W2Fe3Pt4 (#12) / r2SCAN + spin-orbit coupling / magnetocrystalline anisotropy constant 1.81 MJ/m³ / magneto-crystalline anisotropy energy E_MCA 0.48 meV per magnetic atom / μ₀H_a 7.2 T / magnetic hardness parameter κ 2.38 / upper limit of the energy product 80 kJ/m³ / spin magnetization 0.63 T
Ru5AuGa6 (001) surface (#71), 6.4 Å film / DFT-PBEsol / γ_surf 2.0 J/m²